Calculated properties

## InAlTe2 (I4/mcm)
r2SCAN+rVV10 results
bulk modulus (K): 27.3 GPa

## CrPd14Ga (P4/mmm)
PBEsol+DMFT results
largest screened d-shell local moment in the paramagnetic phase: 4.277 Bohr magnetons
maximum equal-time d-shell moment: 4.374 Bohr magnetons

## Cr22Cd7S40(001) (C2)
DFT-r2SCAN results
specific surface energy: 0.81 J/m2

## α-HgS, point defect P_{S}
DFT-HSE06 results
remark: further charges may be stable
transition level ε(3+/+) measured from the VBM: 0.53 eV
transition level ε(3+/+) measured down from the CBM: 1.77 eV
transition level ε(+/-) measured from the VBM: 0.96 eV
transition level ε(+/-) measured down from the CBM: 1.34 eV

## ScSbSe3 (R3m), at 300 K
r2SCAN+rVV10 results
cubic anharmonicity of the forces at classical thermal amplitudes as a percentage of the harmonic term: 18
Γ_4ph as a percentage of Γ_total for heat-carrying phonons: 6
wave-like tunneling share of κL in percent: 4

## SnBaI4 (C2/m)
r2SCAN+rVV10 results
ΔE_hull: 66 meV atom⁻¹
cohesive energy per atom: 3.16 eV per atom
crystal density: 4.60 g cm⁻³
formation energy with SOC: -1.225 eV per atom

## amorphous La0.73Sr0.27O1.365
r2SCAN with HSE06's shift results
remark: a learned potential made the glass
calculated optical band gap (Tauc): 4.592 eV
real part of the refractive index at 633 nm: 2.014

## Ag2Ga2Se3S (C2)
DFT-r2SCAN results
maximum longitudinal piezoelectric modulus e: 0.27 C/m²
max. thickness-mode k²: 0.9 %
k²_max (thickness-shear mode): 3.2 %
maximum e31,f: 0.46 C/m²